DFT results

Formula	Space group	Theory	Result
As2 Eu2 O7	#1	r2SCAN meta-GGA	magnetic moment 13.00 μB per formula unit
Ir2 Mg1 O9 Sr3	#164	r2SCAN meta-GGA	net magnetic moment 0.00 μB per formula unit